Computed values

compound; space group; functional; result
Ce3S6Zn; Cmc2_1; HSE06; calculated band gap 1.34 eV
Sc4Co2IrCu; R-3m; r2SCAN; "elastic constant (C11) 188 GPa; elastic constant (C12) 69.7 GPa; elastic constant (C13) 68.1 GPa; elastic constant (C33) 193 GPa; elastic constant (C44) 58.4 GPa; elastic constant (C14) -2.8 GPa"